According to HSE06+BSE, ZnTiF6 [Fm-3m] (+1.5% biaxial strain in the (001) plane) has an electron–hole binding energy of the lowest direct excitonic state of 2.808 eV, a first bright exciton energy E_X of 4.591 eV and an index of refraction n at a wavelength of 589 nm accounting for electron-hole attraction of 1.605.